[DFT-r2SCAN] Nb6InSn [Amm2]: resistivity–mean free path product along the worst axis = 27.4 ×10⁻¹⁶ Ω m²
[DFT-r2SCAN] PaTcSiH2 [Cmcm]: mean Bader atomic volume of protactinium = 18.3 Å^3, mean Bader atomic volume of technetium = 15.8 Å^3, mean Bader atomic volume of silicon = 16.3 Å^3, mean Bader atomic volume of hydrogen = 4.4 Å^3
[DFT-HSE06] NbCo2Sn [Pmma]: average DOS within approximately ±0.4 eV of the Fermi level = 0.302 states/eV per atom, spin polarization near the Fermi level = 83.23 %, highest spin moment of any atom = 1.592 Bohr magnetons
[DFT-HSE06] Ta6Nb5 [C2/m], (001) face, d_slab = 18.5 Å: average DOS within approximately ±0.2 eV of the Fermi level = 1.024 states/eV per atom